DFT results

r2SCAN run on trigonal ordered BaAl1.5In0.5O4 [P3] (remark: doubtful: the cell and its end members may not have kept one structure) finished: alloy formation enthalpy from the P6322 parent compounds BaAl2O4 and BaIn2O4 = 8.812 meV/atom